Simulation summary

Au4Fr3 [Cmcm]; r2SCAN meta-GGA; nearest neighbours (Au–Au): 2.73 Å; nearest neighbours (Fr–Au): 3.41 Å
Ba3MgO [Pm-3m], +2% biaxial strain in the (001) plane, other dimensions held; SOGGA (remark: without LO-TO splitting); highest zone-center phonon frequency: 137 cm⁻¹